crystal & symmetry & theory & result \\
\hline
cubic Laves phase Ni$_{2}$Zr & - & PET-OMat-S (machine-learned potential) & unit cell volume (24 atoms) 335.0 Å³ \\
strontium praseodymium manganese oxide (Sr$_{2}$PrMn$_{3}$O$_{9}$) & #15 & PBE+U & unit cell volume (60 atoms) 706.8 Å³ \\